DFT results

1. Al<sub>6</sub>Ru<sub>3</sub>TiHf<sub>2</sub> (Imm2, no. 44): PBEsol unit cell volume (Z = 2) 361.2 Å³, volume per atom 15.05 Å³
2. AlReSi (Imm2, no. 44): r2SCAN unit cell volume (Z = 6) 241.7 Å³, volume per atom 13.43 Å³
3. ZnCu<sub>3</sub>Sc<sub>2</sub> (P-3m1, no. 164): PBEsol unit cell volume (6 atoms) 90.21 Å³
4. RuNi<sub>3</sub>Y<sub>2</sub> (R-3m, no. 166): r2SCAN unit cell volume (hexagonal axes, 18 atoms) 282.1 Å³, volume per atom 15.67 Å³
5. hcp Ru (P6<sub>3</sub>/mmc, no. 194): B3LYP unit cell volume (2 atoms) 27.60 Å³, volume per atom 13.80 Å³
6. Zn<sub>3</sub>Si<sub>7</sub>P<sub>6</sub> (I-43m, no. 217): r2SCAN unit cell volume 1235 Å³, number of formula units Z 4
7. TaNb2Mn (Immm): LDA unit cell volume 124.3 Å³, number of formula units Z 2
8. Al<sub>2</sub>CoIr<sub>2</sub>FeZr<sub>2</sub> (P-4m2, no. 115): PBEsol unit cell volume (8 atoms) 117.0 Å³